Calculations on ThSc$_2$Co$_9$ (No. 166) with r2SCAN+DMFT at 600 K with a fixed double counting, paramagnetic, with an assumed rate for phonons (remark: with mostly assumed scattering) yield a ρ$_{DMFT}$(600 K) of 85 micro-ohm cm.